Simulation summary

(110)-oriented Tb$_{3}$InN surface in Pm-3m, #221, outermost layer 2 Tb, subsurface TbInN | DFT (r2SCAN) | work function: 2.8 eV
YRu$_{2}$Ge$_{2}$ in I4/mmm, #139 | DFT (r2SCAN) | plasma frequency: 4.35 eV | rms Fermi velocity: 5.58 ×10⁵ m/s | resistivity times mean free path: 15.2 ×10⁻¹⁶ Ω m² | lowest plasma frequency: 3.78 eV | highest plasma frequency: 5.29 eV | resistivity times mean free path along best axis: 10.7 ×10⁻¹⁶ Ω m²
CsMn$_{4}$Cl$_{9}$ in I4$_{1}$/a, #88 | hybrid DFT (HSE06) | sizes of the largest moments within atomic spheres (Mn): 4.45 μB
NaLaZr2O6 in R3, -2.25% uniaxial strain along [1-100] | hybrid DFT (HSE06) | volume: 13 Å³/atom
BaSrAg$_{10}$ in Pmmm, #47 | DFT (r2SCAN) | interband ε2 (0.5 eV): 53 | interband ε2 (0.75 eV): 28 | interband ε2 (1 eV): 21 | interband ε2 (1.25 eV): 16 | interband ε2 (1.5 eV): 14 | interband ε2 (2 eV): 6.7
CdPb3SSe3 in Amm2, Amm2 order | DFT (PBEsol) | median energy of the optical transitions: 2.514 eV
RhPdZnGa in P4mm, #99 | DFT (r2SCAN) | plasma frequency: 5.55 eV | rms Fermi velocity: 7.17 ×10⁵ m/s | resistivity times mean free path: 13.2 ×10⁻¹⁶ Ω m² | lowest plasma frequency: 4.86 eV | highest plasma frequency: 5.87 eV | resistivity times mean free path along best axis: 11.3 ×10⁻¹⁶ Ω m²
Fr$_{2}$MoCuI$_{6}$ in Fm-3m, #225, under 0.5 GPa pressure | hybrid DFT (HSE06) (remark: not the ground state) | lowest optical phonon at the zone centre (negative if imaginary): -33.66 cm⁻¹